InPrSe2 [Amm2] | r2SCAN | DOS within ~0.2 eV of EF 0.782 states/eV per atom | average vF 1.264 10⁵ m/s | spin polarization near the Fermi level 78.19 % | max. atomic spin moment ms 2.047 Bohr magnetons
W3Nb [P4/mmm] | HSE06 | DOS within ~0.2 eV of EF 0.279 states/eV per atom | average vF 8.995 10⁵ m/s | G_VRH 131.4 GPa | Young's modulus E in the Hill approximation 343.0 GPa | c11 459.9 GPa | c12 239.5 GPa
Al2Zn2Y [I4/mmm] | WC | DOS within ~0.2 eV of EF 0.252 states/eV per atom
PtCo2(1 1 0) [I4/mmm], 3.7 Å thick film | r2SCAN | DOS within ~0.2 eV of EF 0.674 states/eV per atom | spin polarization near the Fermi level -58.81 % | max. atomic spin moment ms 2.118 Bohr magnetons
SnHfSr2Se6 [P4mm] | PBEsol | DOS within ~0.2 eV of EF 0.361 states/eV per atom
scandium monogermanide (ScGe) [Cmcm], sheared by +3% between the [001] and [100] axes | HSE06 | DOS within ~0.2 eV of EF 0.389 states/eV per atom | average vF 5.853 10⁵ m/s | elastic strain energy 5.667 meV per atom | τ 3.189 GPa
Ti4AsN2S [P-6m2] | BEEF-vdW | DOS within ~0.2 eV of EF 0.369 states/eV per atom
Ru3TaGe2 [P4/mmm], +1.6% strain along the [001] axis, no transverse cell relaxation | r2SCAN | DOS within ~0.2 eV of EF 0.587 states/eV per atom | uniaxial stress (tension positive) 5.512 GPa
Au7Zr [Fm-3m] | OFR2 | DOS within ~0.2 eV of EF 0.776 states/eV per atom
Ir7Zr [Fm-3m] | PBEsol | DOS within ~0.2 eV of EF 0.736 states/eV per atom
Al2Rh3Fe [P4/mmm], -0.8% (001) biaxial strain | PBEsol | DOS within ~0.2 eV of EF 0.492 states/eV per atom | spin polarization near the Fermi level -64.45 % | max. atomic spin moment ms 3.098 Bohr magnetons | magnetocrystalline anisotropy energy (positive for an easy axis) 0.006 meV per atom | MAE density (easy axis if positive) 0.073 MJ/m³ | atomic orbital magnetic moment (most magnetic element) 0.050 Bohr magnetons
La2ScTe2S2 [I4/mmm], (100) surface, 9.5 Å film | r²SCAN+D3(BJ)-ATM | DOS within ~0.2 eV of EF 0.653 states/eV per atom
UNi2In [Fm-3m] | LDA | DOS within ~0.2 eV of EF 1.452 states/eV per atom | average vF 1.932 10⁵ m/s
Nb2TiYGe2 [P4mm] | optB86b-vdW | DOS within ~0.2 eV of EF 0.842 states/eV per atom
D019 Mg3Y [P63/mmc] | mBEEF | DOS within ~0.2 eV of EF 0.726 states/eV per atom
In3AuTi4(1 1 0) [P4/mmm], 4.2 Å thick film | LDA | DOS within ~0.2 eV of EF 2.017 states/eV per atom
GaCo3, (100)-cut slab, roughly 7 Å in thickness, outermost Ga sites occupied by Al | PBEsol | DOS within ~0.2 eV of EF 1.445 states/eV per atom | spin polarization near the Fermi level -66.74 % | max. atomic spin moment ms 1.825 Bohr magnetons
In2AlTe2S2 [Cm] | r2SCAN | DOS within ~0.2 eV of EF 0.261 states/eV per atom
AgInSn2 [Pmm2] | PBEsol (remark: doubtful) | DOS within ~0.2 eV of EF 0.371 states/eV per atom
CuAgW2Nb4 [R-3m] | PBEsol | DOS within ~0.2 eV of EF 0.901 states/eV per atom | G_VRH 43.12 GPa | Young's modulus E in the Hill approximation 121.0 GPa | c11 281.9 GPa | c12 180.7 GPa | c13 161.1 GPa
TiMoAgAl [Pmmm] | LDA | DOS within ~0.2 eV of EF 0.545 states/eV per atom | average vF 3.190 10⁵ m/s
Fe3Pd5 [P4/mmm], -0.8% uniaxial strain along [100] | r2SCAN | DOS within ~0.2 eV of EF 0.573 states/eV per atom | spin polarization near the Fermi level -56.95 % | max. atomic spin moment ms 3.247 Bohr magnetons
ZnCaSr4(1 0 1) [P4/mmm], 11.5 Å thick film | HSE06 | DOS within ~0.2 eV of EF 1.142 states/eV per atom
Ge2C [I-4m2] | SCAN | DOS within ~0.2 eV of EF 0.031 states/eV per atom
titanium ditelluride (TiTe2) [R3m] | LDA (VWN) | DOS within ~0.2 eV of EF 0.711 states/eV per atom | average vF 2.283 10⁵ m/s
SnAl [P-6m2], at the lattice parameters of InSn | MS-PBEl | DOS within ~0.2 eV of EF 0.531 states/eV per atom
Pd3Pb [Pm-3m] | PBEsol+SOC | DOS within ~0.2 eV of EF 0.363 states/eV per atom
AuNiIn [F-43m], on the lattice of AuAgIn | PBEsol | DOS within ~0.2 eV of EF 0.796 states/eV per atom | average vF 5.360 10⁵ m/s | max. atomic spin moment ms 0.000 Bohr magnetons
Ni3Co2Ru2 [Cmmm], at the lattice parameters of Fe2Co2Ni3 | BEEF-vdW | DOS within ~0.2 eV of EF 1.360 states/eV per atom | spin polarization near the Fermi level -35.11 % | max. atomic spin moment ms 1.674 Bohr magnetons
TiRh2 [Cmmm] | BLYP | DOS within ~0.2 eV of EF 0.754 states/eV per atom
WTa2TiN4 [P3m1] | HSE06 | DOS within ~0.2 eV of EF 0.163 states/eV per atom
In5Hf2, (100)-cut slab, roughly 10 Å in thickness, outermost In sites occupied by Tl | HSE06 | DOS within ~0.2 eV of EF 0.569 states/eV per atom